Calculated properties

| formula | symmetry | system | functional | remark | formation energy with the Fermi level at midgap [eV] |
|---|---|---|---|---|---|
| Ca₂Sb₂S₅ | P2₁/c, monoclinic | Sb self-interstitial (Sbᵢ), at the chemical potential limit most favorable to the defect | r2SCAN+rVV10 with HSE06 band edges | further charges may be stable | 1.93 |
| SrCuSb | P6₃/mmc, hexagonal | Sr-site La (La_Sr), at the chemical potential limit most favorable to the defect | r2SCAN+rVV10 with HSE06 band edges | - | 0.78 |
| CdBeS₂ | I4̄2d, tetragonal | Be vacancy (V_Be), at the chemical potential limit most favorable to the defect | r2SCAN with HSE06 band edges | - | 1.33 |
| Ba₂BN₂F | Pnma, orthorhombic | F vacancy (V_F), at the chemical potential limit most favorable to the defect | r2SCAN with HSE06 band edges | - | -0.09 |
| Ag₃PSe₄ | Pmn2₁, orthorhombic | Se-site F (F_Se), Wyckoff position 4b at (0.23, 0.64, 0.5), most favourable chemical potential limit for the defect | r2SCAN with HSE06 band edges | - | 1.15 |
| ordered CdSe₀.₅S₀.₅ | P4̄m2, tetragonal | Se self-interstitial (Seᵢ), at the chemical potential limit most favorable to the defect | r2SCAN+rVV10 with HSE06 band edges | - | 1.62 |
| α-GeTe | R3m | interstitial Na, in the growth that favours it most | r2SCAN+rVV10 with HSE06 band edges | - | 2.13 |
| CaMg₃GeN₄ | Cm, monoclinic | Ca-site La (La_Ca), Δμ from equilibrium with the host's decomposition products | r2SCAN with HSE06 band edges | - | -0.12 |